r2SCANh gives indium(I) iodide (InI) (#63) a volume of the conventional unit cell (Z = 4) of 303.9 Å³.
r²SCAN gives Ga₅Si (#10) a volume of the conventional unit cell (Z = 12) of 1402 Å³.
r²SCAN gives LaRhPdAu (#47) a volume of the conventional unit cell (Z = 1) of 75.34 Å³.
r2SCAN+D4 gives B3 beryllium sulfide a volume of the conventional unit cell (Z = 4) of 114.2 Å³.